Simulation summary

r²SCAN+rVV10 gives rhombohedral CoPaTe2 (R3m) a hole mass (in the ab plane) of 5.8 m_e and a hole mass (along c) of 24 m_e.
r2SCAN meta-GGA predicts that PtCuAg2 (R3m) has a states at Fermi level with spin-orbit coupling of 0.34 per eV per atom.